Computed values

r2SCAN+rVV10 predicts that Am(NO3)(SO4)·3H2O (P21/m) has an electron mass (along b) of 45 m_e.

r2SCAN meta-GGA predicts that Pb2TiF8 (C2/m) has an electron mass (at 24° from [101]) of 5.2 m_e and an electron mass (along b) of 15 m_e.

r2SCAN+U+rVV10 gives Cs3MnBr5 (I4/mcm) an electron mass (in the ab plane) of 4.8 m_e and an electron mass (along c) of 1.9 m_e.

r2SCAN meta-GGA gives K2Cu2GeS4 (P2/c) an electron mass (normal to the bc plane) of 0.35 m_e, an electron mass (along c) of 0.47 m_e and an electron mass (along b) of 0.77 m_e.

r2SCAN+rVV10 gives monoclinic SF6 an electron mass (at 27° from a) of 1.2 m_e, an electron mass (at 27° from the normal to the ab plane) of 1.2 m_e and an electron mass (along b) of 1.3 m_e.

r2SCAN+rVV10 gives Rb2NiCrSe4 (Fddd) an electron mass (along a) of 16 m_e, an electron mass (along b) of 21 m_e and an electron mass (along c) of 30 m_e.

r2SCAN meta-GGA gives FrSc5S8 (C2/m) an electron mass (along b) of 0.90 m_e, an electron mass (at 2° from a) of 1.1 m_e and an electron mass (at 2° from the normal to the ab plane) of 3.0 m_e.

r2SCAN+rVV10 predicts that Rb2NaNp3S8 (Pc) has an electron mass (along b) of 3.2 m_e and an electron mass (along c) of 4.4 m_e.

r2SCAN meta-GGA predicts that Gd5As2O10Cl (C2/m) has an electron mass (along b) of 1.6 m_e, an electron mass (at 16° from the normal to the ab plane) of 1.9 m_e and an electron mass (at 16° from a) of 7.7 m_e.

r2SCAN+rVV10 predicts that CsAgLaBr6 (C2) has an electron mass (along b) of 21 m_e.

r2SCAN meta-GGA gives SrZrN2 (I-42d) an electron mass (in the ab plane) of 0.62 m_e and an electron mass (along c) of 0.46 m_e.

r2SCAN+rVV10 predicts that C16H12O2 (P21) has an electron mass (along b) of 5.1 m_e.

r2SCAN+rVV10 gives Ta2Se3S6 (P-1) an electron mass (at 5° from a) of 0.68 m_e, an electron mass (at 14° from [01−1]) of 2.7 m_e and an electron mass (at 33° from the normal to the ac plane) of 4.8 m_e.

r2SCAN meta-GGA gives LaP6N12H4 (Aem2) an electron mass (along b) of 2.0 m_e, an electron mass (along a) of 3.8 m_e and an electron mass (along c) of 5.4 m_e.

r2SCAN+rVV10 gives C2H5O5P (P212121) an electron mass (along c) of 4.5 m_e, an electron mass (along a) of 12 m_e and an electron mass (along b) of 26 m_e.

r2SCAN meta-GGA predicts that Li2InAlF6 (Imm2) has an electron mass (along c) of 0.84 m_e, an electron mass (along a) of 1.2 m_e and an electron mass (along b) of 1.6 m_e.